At the r2SCAN level, Au3NiSn6 (P21/c, no. 14) shows a field gradient Vzz (Ni) of -1.73 ×10²¹ V/m², a field gradient's asymmetry (Ni) of 0.80, a quadrupole coupling size (Ni) of 6.76 MHz and a highest NQR line (Ni) of 3.72 MHz.

At the r2SCAN+U level, K4Cu4OCl10 (C2/c) shows a field gradient Vzz (O) of 2.53 ×10²¹ V/m², a field gradient's asymmetry (O) of 0.33, a quadrupole coupling size (O) of 1.56 MHz and a highest NQR line (O) of 0.460 MHz.

At the r2SCAN level, In2YZr (Pmmm, no. 47) shows a field gradient Vzz (In) of -14.2 ×10²¹ V/m², a field gradient's asymmetry (In) of 0.02, a quadrupole coupling size (In) of 266 MHz and a highest NQR line (In) of 44.3 MHz.

According to r2SCAN+U, Co3F8Ni (P1, no. 1) has a field gradient Vzz (Ni) of 3.76 ×10²¹ V/m², a field gradient's asymmetry (Ni) of 0.37, a quadrupole coupling size (Ni) of 14.7 MHz and a highest NQR line (Ni) of 7.53 MHz.

At the r2SCAN level, CoLa2MgSr (P4/mmm, no. 123) shows a field gradient Vzz (Co) of -10.0 ×10²¹ V/m², a field gradient's asymmetry (Co) of 0.00, a quadrupole coupling size (Co) of 102 MHz and a highest NQR line (Co) of 21.8 MHz.

According to r2SCAN, CrFe2Rh (Pmm2, no. 25) has a field gradient Vzz (Cr) of 1.30 ×10²¹ V/m², a field gradient's asymmetry (Cr) of 0.93, a quadrupole coupling size (Cr) of 4.72 MHz, a highest NQR line (Cr) of 2.68 MHz, a field gradient Vzz (Rh) of 3.34 ×10²¹ V/m² and a field gradient's asymmetry (Rh) of 0.80.

At the r2SCAN level, AgAu2Sn (Pmmn, no. 59) shows a field gradient Vzz (Ag) of -0.60 ×10²¹ V/m², a field gradient Vzz (Sn) of -5.59 ×10²¹ V/m² and a field gradient's asymmetry (Sn) of 0.47.

According to r2SCAN, AgAu6Sn (P-6m2, no. 187) has a field gradient Vzz (Sn) of 4.72 ×10²¹ V/m² and a field gradient's asymmetry (Sn) of 0.00.